First-principles data

According to DFT-r2SCAN, Pd2Au2PbSb3 (space group Imm2) has a cell volume V of 359.8 Å³ and a number of atoms in the cell of 16.
At the HSEsol level, CaZn2 (space group Imma) shows a volume of the conventional unit cell of 249.4 Å³ and a number of atoms in the cell of 12.